r2SCAN meta-GGA gives W2MnB2 (space group Immm) a σ_abs/V for a small spherical nanoparticle in water at λ = 400–700 nm of 13 μm²/μm³ and a σ_abs/V for a small spherical nanoparticle in water at λ = 700–1350 nm of 4.6 μm²/μm³. r2SCAN meta-GGA predicts that Y3Ni2IrIn3 (space group P-62m) has a σ_abs/V for a small spherical nanoparticle in water at λ = 400–700 nm of 17 μm²/μm³ and a σ_abs/V for a small spherical nanoparticle in water at λ = 700–1350 nm of 7.0 μm²/μm³. r2SCAN meta-GGA predicts that RaSrPdO2F2 (space group I4mm) has a σ_abs/V for a small spherical nanoparticle in water at λ = 400–700 nm of 6.5 μm²/μm³ and a σ_abs/V for a small spherical nanoparticle in water at λ = 700–1350 nm of 5.2 μm²/μm³. r2SCAN meta-GGA gives La2Cu3Ga4Sn (space group P-4m2) a σ_abs/V for a small spherical nanoparticle in water at λ = 400–700 nm of 14 μm²/μm³ and a σ_abs/V for a small spherical nanoparticle in water at λ = 700–1350 nm of 5.9 μm²/μm³. r2SCAN meta-GGA predicts that Ag8AuZn2 (space group C2/m) has a σ_abs/V for a small spherical nanoparticle in water at λ = 400–700 nm of 35 μm²/μm³ and a σ_abs/V for a small spherical nanoparticle in water at λ = 700–1350 nm of 0.65 μm²/μm³. r2SCAN meta-GGA gives TiNbCr4 (space group F-43m) a σ_abs/V for a small spherical nanoparticle in water at λ = 400–700 nm of 8.3 μm²/μm³ and a σ_abs/V for a small spherical nanoparticle in water at λ = 700–1350 nm of 2.2 μm²/μm³. r2SCAN meta-GGA gives LuCu4Al (space group Cmmm) a σ_abs/V for a small spherical nanoparticle in water at λ = 400–700 nm of 31 μm²/μm³ and a σ_abs/V for a small spherical nanoparticle in water at λ = 700–1350 nm of 2.9 μm²/μm³. r2SCAN meta-GGA predicts that La3CoGe (space group P21/m) has a σ_abs/V for a small spherical nanoparticle in water at λ = 400–700 nm of 14 μm²/μm³ and a σ_abs/V for a small spherical nanoparticle in water at λ = 700–1350 nm of 5.0 μm²/μm³.